First-principles data

[HSE] A15 V3Au [Pm-3n]: unit cell volume = 112.2 Å³, number of formula units Z = 2
[PW91] rhombohedral LaCo2Si [#166]: unit cell volume (hexagonal axes, 12 atoms) = 209.1 Å³, volume per atom = 17.43 Å³
[SevenNet-0+D3(BJ) (machine-learned potential)] monoclinic dipotassium tetrachlorozincate [#12]: unit-cell volume (14 atoms) = 347.7 Å³, volume per atom = 24.83 Å³
[OFR2] trigonal Au3Ga2 [#164]: unit cell volume (Z = 1) = 91.72 Å³
[r²SCAN] tetragonal Rb2CdGeSe4 [#82]: volume of the conventional unit cell (Z = 2) = 520.0 Å³, volume per atom = 32.50 Å³
[GGA-PBEsol] PbSiGe2 [P-4m2]: cell volume (4 atoms) = 103.4 Å³
[MACE-MPA-0 (machine-learned potential)] monoclinic BeZn2CdSeTe3 [#6]: volume of the conventional unit cell = 223.8 Å³, number of formula units Z = 1, volume per atom = 27.98 Å³
[optB86b-vdW] orthorhombic LuPdGa2 [#63]: unit-cell volume (Z = 4) = 282.7 Å³
[r2SCAN+rVV10] tetragonal lutetium oxide iodide [#129]: unit cell volume = 135.2 Å³, number of formula units Z = 2, volume per atom = 22.53 Å³
[SevenNet-l3i5 (machine-learned potential)] triclinic Sn2Si7C [#1] (remark: doubtful: it relaxed to a cell whose proportions differ from the given one's by over 8%): unit cell volume = 202.6 Å³, number of formula units Z = 1
[PET-MAD-S 1.6 (machine-learned potential)] orthorhombic InGa3PAs3 [#25]: volume of the conventional unit cell (8 atoms) = 187.5 Å³
[r2SCAN+U] monoclinic Ti22Ta2O49 [#6]: volume of the conventional unit cell (Z = 1) = 832.2 Å³
[PET-OMat-S (machine-learned potential)] USbAs [P4/nmm]: volume of the unit cell = 145.3 Å³, number of formula units Z = 2
[r2SCAN+D3(BJ)-ATM] orthorhombic K3Na2I5 [#71]: conventional cell volume (20 atoms) = 784.5 Å³, volume per atom = 39.22 Å³
[PBE+D4] cubic BaHg [#221]: volume of the unit cell (Z = 1) = 71.20 Å³
[GGA-PBE] tetragonal EuNi2B2C [#139]: unit cell volume (12 atoms) = 135.2 Å³
[GGA-PBEsol] trigonal InBSb2 [#156]: unit cell volume (Z = 1) = 101.3 Å³
[GGA-PBEsol] cubic RbNaTa2O6 [#225]: cell volume = 508.3 Å³, number of atoms in the cell = 40
[r²SCAN] wurtzite cadmium(II) selenide [#186]: volume of the unit cell (4 atoms) = 115.7 Å³, volume per atom = 28.93 Å³
[r²SCAN] L10 VIr: volume of the unit cell (Z = 1) = 27.29 Å³, volume per atom = 13.64 Å³
[r2SCAN+D3(BJ)] monoclinic HfPt3S3Se5 [#6]: volume of the conventional unit cell (Z = 1) = 260.8 Å³, volume per atom = 21.74 Å³
[r²SCAN] Sr3Ta4O12 [Im-3m]: cell volume = 510.0 Å³, number of atoms in the cell = 38, volume per atom = 13.42 Å³
[GGA-PBEsol] monoclinic In3Al4P2As5 [#8]: unit-cell volume = 677.4 Å³, number of atoms in the cell = 28
[GGA-PBEsol] Nb2RuAl3 [P63/mmc]: unit cell volume = 183.0 Å³, number of formula units Z = 2